Computed values

crystal & symmetry & case & theory & remark & result \\
\hline
AgNCO & Pm & Pm order with 100% unlike pairs & SevenNet-l3i5 (machine-learned potential) & doubtful: it includes the strain energy of another functional's geometry & energy relative to the P21/m order 71.10 meV/atom \\
Ca4Zn2In & R-3m & - & r2SCAN & - & quadrupole coupling size (In) 12.4 MHz; highest NQR line (In) 2.07 MHz \\
Zr6WSb2 & P-62m & - & optB86b-vdW & - & formation energy -0.42 eV/atom \\
BaFe(SeO$_4$)$_2$ & P$\bar{1}$, #2 & 300 K & r2SCAN+U & - & median free path (heat carriers) 10 nm; median speed (heat carriers) 2.3 km/s; median lifetime (heat carriers) 4.0 ps \\
Fe$_{21}$Al$_8$O$_{40}$ & P1, #1 & - & r2SCAN+U & - & bulk modulus 181 GPa \\
AgCuSb2Se4 & C2/c & - & r2SCAN & - & volume 25.6 Å³/atom \\
Cs3KZn2F9 & P-3m1, #164 & - & HSE06 & - & calculated gap of one spin 7.87 eV \\
cubic perovskite CsHgF3 & Pm-3m & - & r2SCAN & - & nearest neighbours (Hg–F) 2.29 Å; nearest neighbours (Cs–F) 3.24 Å \\
W2Co5Ir5 & Pmmm & 1 + 1 superlattice & OFR2 & - & magnetic moment 0.15 μB/atom \\
Sr$_3$Pd$_7$In$_2$ & R$\bar{3}$m, #166 & - & r2SCAN & - & shear modulus 34.8 GPa; Young's modulus 92.3 GPa; Poisson ratio 0.32; density 8.25 g/cm³; hydrostatic bulk modulus 86.9 GPa; universal anisotropy index 0.38 \\
(11$\bar{2}$0) RuTlF$_6$ surface & R$\bar{3}$m, #166 & 11.6 Å thick film & SevenNet-0 (machine-learned potential) & - & surface energy 0.08 J/m2 \\
Co2Ta9S6 & P-62m & - & r2SCAN & - & sizes of spin moments (with spin-orbit coupling, Co) 0.95 μB \\
CrGe$_3$ & Pmma, #51 & - & r2SCAN & - & density 5.55 g/cm³; energy above competing phases 129 meV/atom; cohesive energy 3.66 eV/atom; states at Fermi level 0.23 per eV per atom \\
C32H28MnO10 & P-1 & - & r2SCAN+rVV10 & - & energy above hull 194 meV/atom; cohesive energy 5.16 eV/atom; density 1.54 g/cm³ \\
wurtzite ZnO & P63mc & Li on Zn's site next to interstitial H & HSE06 & Li_Zn probably holds its hole too weakly here & binding energy (positive if they attract) (Fermi level at mid-gap) 1.15 eV; binding energy (positive if they attract) (Fermi level at the conduction band's bottom) 1.15 eV \\
Cd$_3$In/a-ZrO$_2$ gate stack & - & - & r2SCAN & a learned potential made the glass & work function of the parted electrode 3.873 eV; unrelaxed work of separation 0.452 J/m² \\